First-principles data

r2SCAN gives monoclinic MgInF5 [C2/c, monoclinic] a volume of the unit cell of 366.0 Å³, a number of formula units Z of 4 and a volume per atom of 13.07 Å³.

TM predicts that tetragonal Ru2CuNiAl4 [P4mm, tetragonal] has a conventional cell volume (8 atoms) of 102.2 Å³ and a volume per atom of 12.77 Å³.

MACE-MPA-0 (machine-learned potential) gives monoclinic SnGe3O8 [C2/m, monoclinic] a unit cell volume of 249.7 Å³, a number of formula units Z of 2 and a volume per atom of 10.41 Å³.

r2SCAN+U predicts that FeTiO3 [P1] has a volume of the conventional unit cell of 212.2 Å³, a number of atoms in the cell of 20 and a volume per atom of 10.61 Å³.

MACE-MPA-0+D3(BJ) (machine-learned potential) predicts that monoclinic NaLiZnO2 [C2/m, monoclinic] (remark: doubtful: it relaxed to a cell whose proportions differ from the given one's by over 8%) has a volume of the conventional unit cell of 235.9 Å³ and a number of formula units Z of 4.

PBE gives hexagonal GdPtIn [P-62m, hexagonal] a volume of the unit cell of 203.0 Å³ and a number of formula units Z of 3.

PBEsol predicts that PdSn3 [Pmmn] has a volume of the conventional unit cell (8 atoms) of 182.5 Å³.

r2SCAN gives monoclinic Zn2SiGeP4 [Pc, monoclinic] a volume of the unit cell of 310.3 Å³ and a number of formula units Z of 2.

PET-OMAD-S+D3(BJ) (machine-learned potential) gives trigonal KNaCu2Se2 [P-3m1, trigonal] a volume of the conventional unit cell of 119.6 Å³ and a number of atoms in the cell of 6.

PET-MAD-S 1.6 (machine-learned potential) gives HfWCN [P4/mmm] a unit-cell volume of 44.05 Å³ and a number of atoms in the cell of 4.

optB86b-vdW gives hexagonal AuAl [P6/mmm, hexagonal] a cell volume of 116.9 Å³ and a number of atoms in the cell of 6.

r2SCAN+rVV10 predicts that trigonal CsNa2Au3Bi2 [P-3m1, trigonal] has a unit cell volume of 270.6 Å³ and a number of formula units Z of 1.

r2SCAN gives tetragonal Y2HfSi [I4/mmm, tetragonal] a unit cell volume of 416.2 Å³, a number of atoms in the cell of 16 and a volume per atom of 26.01 Å³.

PBE predicts that tetragonal CsBiTi2O6 [P4/mmm, tetragonal] has a cell volume (Z = 1) of 164.7 Å³.

rVV10 gives monoclinic Ta2O5 [C2/m, monoclinic] (remark: doubtful) a conventional cell volume of 199.7 Å³ and a number of formula units Z of 2.

r2SCAN gives orthorhombic Ga3P2N [Cmc21, orthorhombic] a volume of the unit cell of 402.8 Å³, a number of atoms in the cell of 24 and a volume per atom of 16.78 Å³.

MS1 gives rhombohedral Ga4AlP3Sb2 [R3m, rhombohedral] a unit-cell volume (hexagonal axes) of 712.9 Å³, a number of formula units Z of 3 and a volume per atom of 23.76 Å³.

PBEsol predicts that monoclinic Y8FeSb3Te2Se2 [C2/m, monoclinic] has a unit cell volume (Z = 2) of 845.5 Å³.

PBEsol predicts that L12 LiAl3 has a cell volume V of 63.86 Å³ and a number of atoms in the cell of 4.

MACE-MPA-0 (machine-learned potential) gives cubic HfSeTe [F-43m, cubic] a cell volume (Z = 16) of 1444 Å³.

r2SCAN+D4 gives zinc-blende CdTe [F-43m] a conventional cell volume of 278.4 Å³, a number of formula units Z of 4 and a volume per atom of 34.79 Å³.

SevenNet-l3i5 (machine-learned potential) predicts that SnLa2TiO6 [P21/c] has a conventional cell volume (Z = 2) of 290.7 Å³ and a volume per atom of 14.53 Å³.

optB86b-vdW predicts that trigonal Pt2Hg [P-3m1, trigonal] has a conventional cell volume of 50.55 Å³ and a number of atoms in the cell of 3.

r2SCAN+rVV10 gives monoclinic YBiCo2Se5 [P21/m, monoclinic] a unit cell volume of 434.9 Å³ and a number of atoms in the cell of 18.